Simulation summary

r2SCAN+rVV10 run on C12H20O4 [P21, #4] finished: 2p orbital population per C atom (occupied states) = 2.8, occupied C 2p band center relative to the valence band maximum = -5.19 eV, 1s orbital population per H atom (occupied states) = 0.7, occupied H 1s band center relative to the valence band maximum = -5.26 eV, 2p orbital population per O atom (occupied states) = 4.6, occupied O 2p band center relative to the valence band maximum = -4.00 eV
r2SCAN+rVV10 run on SnAg3Y3Se8 [R-3m, #166] finished: 4p orbital population per Se atom (occupied states) = 4.7, centre of gravity of the occupied Se 4p states with respect to the Fermi energy = -2.51 eV